With r²SCAN+rVV10 shifted to the HSE06 gap, we obtain for C9H10N2O5 (P-1) a refractive index at 589 nm in a direction 37° from the b axis of 1.53, a refractive index at 589 nm in a direction 53° from the b axis of 1.82 and a refractive index at 589 nm in a direction 48° from the a axis of 1.85.
Calculations on C10H8N2O6V2Zn (P-1) with r²SCAN+rVV10 yield a band-gap shift per unit pressure of -104 meV/GPa, a computed ∂E_g/∂(ln V) of 2.26 eV, a computed derivative of the smallest direct gap with respect to ln V of 2.14 eV and a bulk modulus B of 21.8 GPa.
Calculations on Pt2PdV (I4/mmm) with DFT (r2SCAN) yield a palladium electric field gradient (V_zz) of -7.78 ×10²¹ V/m² and a quadrupole asymmetry parameter for palladium of 0.02.
Calculations on ZnNiSnO4 (Imma) with hybrid DFT (HSE06) yield a high-frequency dielectric constant of 3.91, a refractive index of 1.98, a birefringence of 0.068, an electronic zero-frequency reflectivity R(0) of 0.108 and a clamped-ion polarisability of 9.36 Å³ per formula unit.